First-principles data

## hafnium niobium nitride (HfNb₃N₄) in C2/m, No. 12
PET-MAD-S 1.6 (machine-learned potential) results
volume of the conventional unit cell (16 atoms): 178.8 Å³
volume per atom: 11.17 Å³

## ordered Ta₀.₅Nb₀.₅PtS₀.₅Se₃.₅ in Pm, No. 6
PBE+D3(BJ) results
volume of the conventional unit cell: 245.3 Å³
number of atoms in the cell: 12

## manganese iron gallium oxide (Mn₂FeGaO₆) in R3, No. 146
r2SCAN+U results
volume of the conventional unit cell (hexagonal axes, 30 atoms): 301.2 Å³

## LaNiNH₂ in P4/mmm, No. 123
DFT-r2SCAN results
volume of the conventional unit cell (Z = 1): 52.30 Å³